Computed values

PET-OMat-S (machine-learned potential) gives Co6PtNi2 [P-3m1] a bulk modulus B of 178 GPa.
DFT (PBEsol) predicts that Co4NiAl5 [P4/mmm] has a bulk modulus B of 189 GPa.
r2SCAN meta-GGA gives HfZr9Sn2 [P4/mmm] a bulk modulus B of 100 GPa.
r2SCAN meta-GGA gives Ni4TlPb4Bi8 [P2_1] a bulk modulus B of 18 GPa.